First-principles data

r2SCAN predicts that the gadolinium tungsten oxide Gd2W2O9 in P2_1/c, no. 14 has a volume of the conventional unit cell (52 atoms) of 644.8 Å³.
r2SCAN+D3(BJ) gives WTe2 in Pmn21 a volume of the conventional unit cell (Z = 4) of 312.7 Å³ and a volume per atom of 26.06 Å³.
HISS gives MAX-phase niobium gallium carbide a volume of the conventional unit cell of 113.2 Å³ and a number of formula units Z of 2.
r2SCAN predicts that BSi5W3 in Cmcm, no. 63 has a volume of the conventional unit cell (36 atoms) of 453.2 Å³.
r2SCAN+rVV10 gives Ca3GeTe4 in Pmn21 a volume of the conventional unit cell (Z = 2) of 501.0 Å³.
r2SCAN+D3(BJ) predicts that LaPb3 in Pm-3m has a volume of the conventional unit cell of 118.3 Å³ and a number of atoms in the cell of 4.
r2SCAN predicts that the silver magnesium indium telluride AgMg2InTe4 in I-4, no. 82 has a volume of the conventional unit cell (Z = 2) of 543.0 Å³.
r2SCAN gives intermetallic Ca4Pd4Sn3 in C2/c, no. 15 a volume of the conventional unit cell (44 atoms) of 1021 Å³.
PBEsol predicts that In3AlNSb3 in P3m1 has a volume of the conventional unit cell (Z = 1) of 224.3 Å³.
PBEsol predicts that Cd2InO6Sb in R3, no. 146 has a volume of the conventional unit cell (hexagonal axes) of 376.1 Å³ and a number of atoms in the cell of 30.
PET-OMat-S (machine-learned potential) gives intermetallic Ru3AlNi2 in P3m1, no. 156 a volume of the conventional unit cell of 77.69 Å³ and a number of atoms in the cell of 6.
LDA predicts that Sn3InO in Pm-3m has a volume of the conventional unit cell of 109.6 Å³ and a number of formula units Z of 1.
SevenNet-0 (machine-learned potential) gives BaF2I2Sr in P2_1/m, no. 11 a volume of the conventional unit cell of 426.3 Å³ and a number of formula units Z of 2.
PBEsol gives the titanium platinum nickel silicide TiPtNi2Si4 in Pm, no. 6 a volume of the conventional unit cell of 111.2 Å³ and a number of atoms in the cell of 8.
EAM (force field) predicts that Fe3PtNi4 in R-3m has a volume of the conventional unit cell (hexagonal axes, 24 atoms) of 270.8 Å³.
HSE06+D3 gives hafnium dichloride in P6_3/mmc, no. 194 a volume of the conventional unit cell (Z = 2) of 119.7 Å³.